B2 barium telluride, hole carriers
functional: HSE06 with spin–orbit coupling
Seebeck coefficient at 900 K (doping 1e+18 per cm³): 660 μV/K
Seebeck coefficient at 900 K (doping 1e+19 per cm³): 463 μV/K
Seebeck coefficient at 900 K (doping 1e+20 per cm³): 273 μV/K
Seebeck coefficient at 900 K (doping 1e+21 per cm³): 125 μV/K

lithium hydrogen sulfate (No. 14), electrons as charge carriers
functional: HSE06 with spin–orbit coupling
Seebeck coefficient at 900 K (doping 1e+18 per cm³): -571 μV/K
Seebeck coefficient at 900 K (doping 1e+19 per cm³): -374 μV/K
Seebeck coefficient at 900 K (doping 1e+20 per cm³): -186 μV/K

GaTaO4 (C2/m), electrons
functional: HSE06 with spin–orbit coupling
Seebeck coefficient at 900 K (doping 1e+18 per cm³): -722 μV/K
Seebeck coefficient at 900 K (doping 1e+19 per cm³): -524 μV/K
Seebeck coefficient at 900 K (doping 1e+20 per cm³): -328 μV/K
Seebeck coefficient at 900 K (doping 1e+21 per cm³): -148 μV/K

Sr3Ga3Ge2TaO14 (P321), holes
functional: HSE06 with spin–orbit coupling
Seebeck coefficient at 900 K (doping 1e+18 per cm³): 822 μV/K
Seebeck coefficient at 900 K (doping 1e+19 per cm³): 624 μV/K
Seebeck coefficient at 900 K (doping 1e+20 per cm³): 425 μV/K
Seebeck coefficient at 900 K (doping 1e+21 per cm³): 225 μV/K

AgNbO(SeO3)2 (No. 63), electrons as charge carriers
functional: HSE06 with spin–orbit coupling
Seebeck coefficient at 900 K (doping 1e+18 per cm³): -779 μV/K
Seebeck coefficient at 900 K (doping 1e+19 per cm³): -580 μV/K
Seebeck coefficient at 900 K (doping 1e+20 per cm³): -383 μV/K
Seebeck coefficient at 900 K (doping 1e+21 per cm³): -190 μV/K

marcasite-type cobalt diarsenide, hole carriers
functional: r2SCAN with spin–orbit coupling
remark: The undoped crystal's own electrons and holes change the coefficient by 10 μV/K or more up to 10²¹ per cm³ at 300 K, up to 10²¹ at 600 K and up to 10²¹ at 900 K, and the second set's often at heavier doping and lower temperature too. Those values, of which some even have their sign reversed, hang on the overlap, and on giving electrons and holes the same relaxation time. r2SCAN can close a real gap. HSE06 gives these bands no gap
Seebeck coefficient at 900 K (doping 1e+18 per cm³): -23 μV/K
Seebeck coefficient at 900 K (doping 1e+19 per cm³): -23 μV/K
Seebeck coefficient at 900 K (doping 1e+20 per cm³): -23 μV/K
Seebeck coefficient at 900 K (doping 1e+21 per cm³): -25 μV/K

MgZn2N2 (P-3m1), electrons
functional: r2SCAN with spin–orbit coupling
remark: The undoped crystal's own electrons and holes change the coefficient by 10 μV/K or more up to 10¹⁸ per cm³ at 900 K, and the second set's often at heavier doping and lower temperature too. Those values hang on the gap, and on giving electrons and holes the same relaxation time. r2SCAN usually makes a gap too narrow. HSE06 gives these bands a gap of 1.45 eV
Seebeck coefficient at 900 K (doping 1e+18 per cm³): -322 μV/K
Seebeck coefficient at 900 K (doping 1e+19 per cm³): -188 μV/K
Seebeck coefficient at 900 K (doping 1e+20 per cm³): -71 μV/K

ScTiSbO6 (No. 163), hole carriers
functional: r2SCAN with spin–orbit coupling
Seebeck coefficient at 900 K (doping 1e+18 per cm³): 880 μV/K
Seebeck coefficient at 900 K (doping 1e+19 per cm³): 681 μV/K
Seebeck coefficient at 900 K (doping 1e+20 per cm³): 483 μV/K
Seebeck coefficient at 900 K (doping 1e+21 per cm³): 285 μV/K

Hg2CdS3 (No. 36), electrons as charge carriers
functional: HSE06 with spin–orbit coupling
Seebeck coefficient at 900 K (doping 1e+18 per cm³): -356 μV/K
Seebeck coefficient at 900 K (doping 1e+19 per cm³): -176 μV/K

Bi4As2S3 (No. 164), electrons as charge carriers
functional: HSE06 with spin–orbit coupling
Seebeck coefficient at 900 K (doping 1e+20 per cm³): -91 μV/K

Zn2SiS4 (No. 121), electrons as charge carriers
functional: r2SCAN with spin–orbit coupling
Seebeck coefficient at 900 K (doping 1e+18 per cm³): -552 μV/K
Seebeck coefficient at 900 K (doping 1e+19 per cm³): -358 μV/K
Seebeck coefficient at 900 K (doping 1e+20 per cm³): -200 μV/K
Seebeck coefficient at 900 K (doping 1e+21 per cm³): -119 μV/K

Ba3Si2P4 (No. 15), electrons as charge carriers
functional: HSE06 with spin–orbit coupling
Seebeck coefficient at 900 K (doping 1e+18 per cm³): -605 μV/K
Seebeck coefficient at 900 K (doping 1e+19 per cm³): -410 μV/K
Seebeck coefficient at 900 K (doping 1e+20 per cm³): -228 μV/K
Seebeck coefficient at 900 K (doping 1e+21 per cm³): -85 μV/K

CaAuScSe3 (No. 11), hole carriers
functional: HSE06 with spin–orbit coupling
Seebeck coefficient at 900 K (doping 1e+18 per cm³): 7 μV/K
Seebeck coefficient at 900 K (doping 1e+19 per cm³): 74 μV/K
Seebeck coefficient at 900 K (doping 1e+20 per cm³): 157 μV/K
Seebeck coefficient at 900 K (doping 1e+21 per cm³): 18 μV/K

AgSbF6 (Ia-3), holes
functional: r2SCAN with spin–orbit coupling
remark: The holes are so heavy that they may hop rather than move in bands, which the calculation assumes
Seebeck coefficient at 900 K (doping 1e+18 per cm³): 862 μV/K
Seebeck coefficient at 900 K (doping 1e+19 per cm³): 664 μV/K
Seebeck coefficient at 900 K (doping 1e+20 per cm³): 465 μV/K
Seebeck coefficient at 900 K (doping 1e+21 per cm³): 266 μV/K

zinc tetracyanonickelate (No. 132), hole carriers
functional: HSE06 with spin–orbit coupling
remark: The holes are so heavy that they may hop rather than move in bands, which the calculation assumes
Seebeck coefficient at 900 K (doping 1e+18 per cm³): 814 μV/K
Seebeck coefficient at 900 K (doping 1e+19 per cm³): 615 μV/K
Seebeck coefficient at 900 K (doping 1e+20 per cm³): 416 μV/K
Seebeck coefficient at 900 K (doping 1e+21 per cm³): 212 μV/K

Na2Mg2RuH8 (Pbam), electrons
functional: r2SCAN with spin–orbit coupling
Seebeck coefficient at 900 K (doping 1e+18 per cm³): -688 μV/K
Seebeck coefficient at 900 K (doping 1e+19 per cm³): -490 μV/K
Seebeck coefficient at 900 K (doping 1e+20 per cm³): -293 μV/K
Seebeck coefficient at 900 K (doping 1e+21 per cm³): -113 μV/K

rhombohedral double perovskite Ba2BiSbO6, hole carriers
functional: HSE06 with spin–orbit coupling
Seebeck coefficient at 900 K (doping 1e+18 per cm³): 730 μV/K
Seebeck coefficient at 900 K (doping 1e+19 per cm³): 532 μV/K
Seebeck coefficient at 900 K (doping 1e+20 per cm³): 334 μV/K
Seebeck coefficient at 900 K (doping 1e+21 per cm³): 137 μV/K

LiBaZr2F11 (No. 87), hole carriers
functional: HSE06 with spin–orbit coupling
remark: The holes are so heavy that they may hop rather than move in bands, which the calculation assumes
Seebeck coefficient at 900 K (doping 1e+18 per cm³): 825 μV/K
Seebeck coefficient at 900 K (doping 1e+19 per cm³): 627 μV/K
Seebeck coefficient at 900 K (doping 1e+20 per cm³): 428 μV/K
Seebeck coefficient at 900 K (doping 1e+21 per cm³): 231 μV/K

BaPt2S4 (No. 11), electrons as charge carriers
functional: r2SCAN with spin–orbit coupling
Seebeck coefficient at 900 K (doping 1e+18 per cm³): -663 μV/K
Seebeck coefficient at 900 K (doping 1e+19 per cm³): -468 μV/K
Seebeck coefficient at 900 K (doping 1e+20 per cm³): -271 μV/K
Seebeck coefficient at 900 K (doping 1e+21 per cm³): -94 μV/K

LiBaSb (P63/mmc), holes
functional: HSE06 with spin–orbit coupling
Seebeck coefficient at 900 K (doping 1e+18 per cm³): 533 μV/K
Seebeck coefficient at 900 K (doping 1e+19 per cm³): 354 μV/K
Seebeck coefficient at 900 K (doping 1e+20 per cm³): 173 μV/K
Seebeck coefficient at 900 K (doping 1e+21 per cm³): 57 μV/K

TlPbI3 (Cmcm), holes
functional: HSE06 with spin–orbit coupling
Seebeck coefficient at 900 K (doping 1e+18 per cm³): 707 μV/K
Seebeck coefficient at 900 K (doping 1e+19 per cm³): 509 μV/K
Seebeck coefficient at 900 K (doping 1e+20 per cm³): 313 μV/K
Seebeck coefficient at 900 K (doping 1e+21 per cm³): 129 μV/K

ordered PtSe0.25S0.75 (No. 115), hole carriers
functional: HSE06 with spin–orbit coupling
Seebeck coefficient at 900 K (doping 1e+18 per cm³): 755 μV/K
Seebeck coefficient at 900 K (doping 1e+19 per cm³): 559 μV/K
Seebeck coefficient at 900 K (doping 1e+20 per cm³): 367 μV/K
Seebeck coefficient at 900 K (doping 1e+21 per cm³): 195 μV/K

SrCaAl2Si2N6 (P1), electrons
functional: HSE06 with spin–orbit coupling
Seebeck coefficient at 900 K (doping 1e+18 per cm³): -736 μV/K
Seebeck coefficient at 900 K (doping 1e+19 per cm³): -537 μV/K
Seebeck coefficient at 900 K (doping 1e+20 per cm³): -341 μV/K
Seebeck coefficient at 900 K (doping 1e+21 per cm³): -160 μV/K

BiCuW2O8 (P-1), electrons
functional: r2SCAN with spin–orbit coupling
remark: The undoped crystal's own electrons and holes change the coefficient by 10 μV/K or more up to 10¹⁹ per cm³ at 900 K, and the second set's often at heavier doping and lower temperature too. Those values hang on the gap, and on giving electrons and holes the same relaxation time. r2SCAN usually makes a gap too narrow. HSE06 gives these bands a gap of 1.81 eV
Seebeck coefficient at 900 K (doping 1e+18 per cm³): -466 μV/K
Seebeck coefficient at 900 K (doping 1e+19 per cm³): -512 μV/K
Seebeck coefficient at 900 K (doping 1e+20 per cm³): -340 μV/K
Seebeck coefficient at 900 K (doping 1e+21 per cm³): -148 μV/K

Mg2PtSi (P63/mmc), holes
functional: r2SCAN with spin–orbit coupling
remark: The undoped crystal's own electrons and holes change the coefficient by 10 μV/K or more up to 10²¹ per cm³ at 300 K, up to 10²¹ at 600 K and up to 10²¹ at 900 K, and the second set's often at heavier doping and lower temperature too. Those values hang on the overlap, and on giving electrons and holes the same relaxation time
Seebeck coefficient at 900 K (doping 1e+18 per cm³): 2 μV/K
Seebeck coefficient at 900 K (doping 1e+19 per cm³): 2 μV/K
Seebeck coefficient at 900 K (doping 1e+20 per cm³): 2 μV/K

C4H8Cl2GeO2 (No. 15), electrons as charge carriers
functional: HSE06 with spin–orbit coupling
Seebeck coefficient at 900 K (doping 1e+18 per cm³): -755 μV/K
Seebeck coefficient at 900 K (doping 1e+19 per cm³): -556 μV/K
Seebeck coefficient at 900 K (doping 1e+20 per cm³): -359 μV/K
Seebeck coefficient at 900 K (doping 1e+21 per cm³): -168 μV/K

Ag2In2Se3S (No. 5), electrons as charge carriers
functional: HSE06 with spin–orbit coupling
Seebeck coefficient at 900 K (doping 1e+18 per cm³): -381 μV/K
Seebeck coefficient at 900 K (doping 1e+19 per cm³): -196 μV/K
Seebeck coefficient at 900 K (doping 1e+20 per cm³): -69 μV/K

SrAg2Ge2 (No. 139), electrons as charge carriers
functional: r2SCAN with spin–orbit coupling
remark: The undoped crystal's own electrons and holes change the coefficient by 10 μV/K or more up to 10²¹ per cm³ at 300 K, up to 10²¹ at 600 K and up to 10²¹ at 900 K, and the second set's often at heavier doping and lower temperature too. Those values, of which some even have their sign reversed, hang on the overlap, and on giving electrons and holes the same relaxation time. r2SCAN can close a real gap
Seebeck coefficient at 900 K (doping 1e+18 per cm³): 5 μV/K
Seebeck coefficient at 900 K (doping 1e+19 per cm³): 5 μV/K
Seebeck coefficient at 900 K (doping 1e+20 per cm³): 5 μV/K
Seebeck coefficient at 900 K (doping 1e+21 per cm³): 5 μV/K

BeGeN2 (I-42d), electrons
functional: r2SCAN with spin–orbit coupling
Seebeck coefficient at 900 K (doping 1e+18 per cm³): -611 μV/K
Seebeck coefficient at 900 K (doping 1e+19 per cm³): -414 μV/K
Seebeck coefficient at 900 K (doping 1e+20 per cm³): -225 μV/K
Seebeck coefficient at 900 K (doping 1e+21 per cm³): -83 μV/K

aluminum fluoride (No. 204), hole carriers
functional: r2SCAN with spin–orbit coupling
remark: The holes are so heavy that they may hop rather than move in bands, which the calculation assumes
Seebeck coefficient at 900 K (doping 1e+18 per cm³): 903 μV/K
Seebeck coefficient at 900 K (doping 1e+19 per cm³): 705 μV/K
Seebeck coefficient at 900 K (doping 1e+20 per cm³): 506 μV/K
Seebeck coefficient at 900 K (doping 1e+21 per cm³): 307 μV/K

AgCd2GaSe4 (No. 6), hole carriers
functional: r2SCAN with spin–orbit coupling
remark: The undoped crystal's own electrons and holes change the coefficient by 10 μV/K or more up to 10²⁰ per cm³ at 300 K, up to 10²⁰ at 600 K and up to 10²⁰ at 900 K, and the second set's often at heavier doping and lower temperature too. Those values, of which some even have their sign reversed, hang on the gap, and on giving electrons and holes the same relaxation time. r2SCAN usually makes a gap too narrow. HSE06 gives these bands a gap of 0.02 eV
Seebeck coefficient at 900 K (doping 1e+18 per cm³): -13 μV/K
Seebeck coefficient at 900 K (doping 1e+19 per cm³): -9 μV/K
Seebeck coefficient at 900 K (doping 1e+20 per cm³): 30 μV/K
Seebeck coefficient at 900 K (doping 1e+21 per cm³): 66 μV/K

ordered CdTe0.2Se0.8 (No. 156), electrons as charge carriers
functional: HSE06 with spin–orbit coupling
Seebeck coefficient at 900 K (doping 1e+18 per cm³): -323 μV/K
Seebeck coefficient at 900 K (doping 1e+19 per cm³): -170 μV/K
Seebeck coefficient at 900 K (doping 1e+20 per cm³): -67 μV/K